Simulation summary

Crystal & Symmetry & Theory & Result \\
\hline
DyPdSb & P63mc & HSE & undoped Seebeck coefficient (300 K) -13 μV/K; undoped Seebeck coefficient (600 K) -5 μV/K; undoped Seebeck coefficient (900 K) 2 μV/K \\
Ga5P2Sb3 & I-4m2 & r²SCAN & lowest optical phonon at the zone centre (negative if imaginary) 50.74 cm⁻¹ \\
LiBa₂TcN₄ & No. 11 & r²SCAN & mean Bader basin volume (Li) 3.4 Å³; mean Bader basin volume (Ba) 24.9 Å³; mean Bader basin volume (Tc) 11.7 Å³; mean Bader basin volume (N) 18.0 Å³ \\
CoNi4Ru3 & Cmm2 & GGA-PBEsol & energy of formation 0.10 eV per atom \\